Calculations on a Li substitutional on Zn in a-O0.5714In0.1429Ga0.1429Zn0.1429 with DFT-HSE06 (remark: this method missed its lab check; a learned potential made the glass) yield a std. dev. over sites, vertical level vs. VBM, 0 → -1 of 0.26 eV.